compound & space group & system & theory & magnetic-ion contribution to the states at the poorer edge of that gap [%] \\
\hline
CoIBr & P3m1, no. 156 & double counting: following, kelvin: 600 & PBEsol+DMFT at 600 K & 46 \\
FeLiTeBr & P4/nmm, no. 129 & kelvin: 600 & PBEsol+DMFT at 600 K & 85 \\